Simulation summary

We ran r²SCANh on Cu4TiS4 (I-42m) and found that its cell volume (Z = 2) is 311.0 Å³.
We ran r²SCAN+rVV10 on Cs8As2Se (Immm) and found that its cell volume is 948.2 Å³ and its number of atoms in the cell is 22.
We ran SG4 on Cs2SiS3 (C2/m) and found that its cell volume (Z = 4) is 793.5 Å³.
When Li4Sc5Po6Te4 (P-3m1) is calculated with r²SCAN+rVV10, the cell volume is 523.3 Å³, the number of formula units Z is 1 and the volume per atom is 27.54 Å³.
We ran SevenNet-l3i5 (machine-learned potential) on HgS (mercury sulfide) (P3121) and found that its cell volume is 132.6 Å³ and its number of atoms in the cell is 6.
When Y2Ge2O7 (yttrium pyrogermanate) (P41212) is calculated with DFT-r2SCAN, the cell volume is 576.4 Å³ and the number of atoms in the cell is 44.
We ran PET-MAD-S 1.6 (machine-learned potential) on Zr2SiC (P63/mmc) and found that its cell volume is 130.4 Å³ and its number of atoms in the cell is 8.
We ran HSE12s on LiK2AgO2 (I4/mmm) and found that its cell volume (Z = 2) is 235.4 Å³.
We ran r²SCAN+U on Cs2AgPuI6 (C2/m) and found that its cell volume (20 atoms) is 904.6 Å³ and its volume per atom is 45.23 Å³.
When HfZrO4 (HZO) (Pmmn) is calculated with DFT-PBE, the cell volume is 137.3 Å³ and the number of atoms in the cell is 12.
When NaBi4O6I (P6/mmm) is calculated with DFT-PBE, the cell volume is 322.3 Å³ and the number of formula units Z is 1.
When BaRh3O6 (C2/m) is calculated with r²SCAN+rVV10, the cell volume is 292.4 Å³ and the number of formula units Z is 2.
We ran DFT-PBEsol on Zr4CrCN4 (Imm2) and found that its cell volume (Z = 2) is 228.1 Å³ and its volume per atom is 11.40 Å³.
We ran PET-OMat-S (machine-learned potential) on BaBiO2Cl (I4mm) and found that its cell volume is 232.9 Å³ and its number of formula units Z is 2.
When Cs2PbCdBr5Cl (Pmmm) is calculated with SevenNet-0 (machine-learned potential), the cell volume is 387.7 Å³ and the number of formula units Z is 1.
When FeRu (Pm-3m) is calculated with DFT-PBEsol, the cell volume (Z = 1) is 24.87 Å³.
When Hg2Zn2Se3Te (C2) is calculated with PBE0, the cell volume is 438.4 Å³, the number of formula units Z is 2 and the volume per atom is 27.40 Å³.
We ran r²SCAN+D3(BJ) on ZrICl (P-1) and found that its cell volume (Z = 4) is 329.5 Å³.
When NiFeV4O12 (P2/m) is calculated with DFT-r2SCAN, the cell volume is 199.8 Å³ and the number of formula units Z is 1.
We ran DFT-PBEsol on Ta3NbAs4 (C2) and found that its cell volume is 272.9 Å³, its number of formula units Z is 2 and its volume per atom is 17.05 Å³.
We ran DFT-r2SCAN on CoVO4 (C2/m) and found that its cell volume (24 atoms) is 252.9 Å³.
When Zn4S3Se (P3m1) is calculated with MACE-MPA-0 (machine-learned potential), the cell volume is 337.7 Å³ and the number of formula units Z is 2.
When ScZrS (P4/nmm) is calculated with DFT-r2SCAN, the cell volume (6 atoms) is 121.6 Å³ and the volume per atom is 20.26 Å³.
When Fe4Ga4SiGe (C2/m) is calculated with SevenNet-0 (machine-learned potential) (remark: not the ground state), the cell volume is 277.0 Å³, the number of formula units Z is 2 and the volume per atom is 13.85 Å³.